First-principles data

Compound	Symmetry	Method	Absorption of a small sphere in water (400 to 700 nm) [μm²/μm³]	Absorption of a small sphere in water (700 to 1350 nm) [μm²/μm³]
Mg6PdSb2	P-62m	r²SCAN	15	6.5
SrNi2GeAs	I4mm	r²SCAN	23	8.9
ordered HfGe$_{0.5}$Si$_{0.5}$	Amm2, #38	r²SCAN	14	5.5
PdSc$_{2}$Si	Amm2, #38	r²SCAN	18	5.4
V$_{4}$CP$_{2}$N	P-3m1, #164	r²SCAN	13	5.3
GaZn$_{4}$Mg$_{5}$	P4/mmm, #123	r²SCAN	9.0	0.76
Mg6InGa6	Immm	r²SCAN	6.6	1.2
ordered In$_{1.5}$Ga$_{0.5}$Bi	Pmc2$_{1}$, #26	r²SCAN+rVV10	8.1	2.0
Cu$_{4}$Pd$_{2}$Sr$_{3}$	C2/m, #12	r²SCAN	21	10
La2Ir4ZnSn3	P-4m2	r²SCAN	16	5.3
RhVMg	P4/nmm, #129	r²SCAN	11	2.8
YFeNiP2	I-4m2	r²SCAN	17	5.8